DFT results

crystal, symmetry, case, method, remark, CBM depth below vacuum [eV]
Li2Se2Sr, P-3m1, "(11-20) slab, d_slab = 6.4 Å", HSE12s, -, 2.11
rhombohedral holmium oxyfluoride, -, "(0001) slab, top layer F, then Ho, from the bulk band edges", r2SCAN meta-GGA, 4f levels left out, 1.22
Cd5STe4, Imm2, "(100) slab, d_slab = 6.7 Å", r2SCAN meta-GGA, -, 3.68
Sr3Al2Ge4, C2/m, "(110) surface, 3.9 Å film", r2SCAN meta-GGA, -, 2.63
Sb4Se3S3, Pmc21, "(010) surface, ending in S over Sb, S, Se and Sb, from the bulk band edges", HSE06 hybrid DFT, -, 4.88
PdNiF6, R-3, "(11-20) surface, 4.9 Å film", DFT (PBEsol), -, 7.89
Al3As3In2P2, Imm2, "(100) slab, d_slab = 4.1 Å", HSE06 hybrid DFT, -, 3.38
sodium telluride, Fm-3m, "(110) slab, top layer Na2Te, then Na2Te, from the bulk band edges", r2SCAN+rVV10, -, 2.33
AgF3Mg, R-3c, "(11-20) slab, top layer 2 F, then F, from the bulk band edges", HSE06 hybrid DFT, -, 3.77
Ge7Si9, P1, "(120) slab, top layer Ge3Si5, then Ge4Si4, from the bulk band edges", r2SCAN meta-GGA, -, 4.21
CsCuF3, P4/mbm, "(101) slab, d_slab = 10.0 Å", r2SCAN meta-GGA, -, 5.10
O2Sn3Sr9, P-3m1, "(0001) slab, top layer Sr3Sn, then O, Sr3Sn and O, from the bulk band edges", r2SCAN meta-GGA, -, 3.15
P2S6Zr, P4_2/m, "(100) slab, top layer P, then 2 S, from the bulk band edges", r2SCAN meta-GGA, -, 4.41
Ag(AsF6)2, P-1, "(2-10) surface, ending in 2 F (out of Ag(AsF6)2) over AgAs2F10 (out of Ag(AsF6)2) and Ag(AsF6)2, from the bulk band edges", r2SCAN+rVV10, -, 8.79
F5NiY, C2/c, "(100) slab, d_slab = 8.1 Å", HSE06 hybrid DFT, not the ground state, 3.68
H2HfSe2, C2/m, "(110) slab, d_slab = 13.2 Å", HSE06 hybrid DFT, -, 4.99